First-principles data

crystal	space group	theory	G0W0 correction to the HSE06 band gap [eV]
Li4PbO4 (lithium orthoplumbate)	Cmcm	derived from G0W0@HSE06	1.28